r²SCAN gives NaPd4Si4 (I422) a total magnetic moment per atom of 0.00 Bohr magnetons per atom.

r²SCAN predicts that Li4Ge (Pnma) has a total magnetic moment per atom of 0.00 Bohr magnetons per atom.

r2SCAN+U predicts that MnCr2O6 (P4_2/mnm) has a total magnetic moment per atom of 0.78 Bohr magnetons per atom.

r²SCAN gives CuCrO2 (copper(I) chromite) (R-3m) a total magnetic moment per atom of 0.00 Bohr magnetons per atom.

r²SCAN predicts that Sr2PtCrO6 (P2_1/c) has a total magnetic moment per atom of 0.20 Bohr magnetons per atom.

r²SCAN gives Y2MgSi2 (P4/mbm) a total magnetic moment per atom of 0.00 Bohr magnetons per atom.

r²SCAN predicts that Sc3GaO (Pm-3m) has a total magnetic moment per atom of 0.00 Bohr magnetons per atom.

r²SCAN gives Ag4NiFe3O8 (C2/m) (remark: the magnetic order is undecided) a total magnetic moment per atom of 0.24 Bohr magnetons per atom.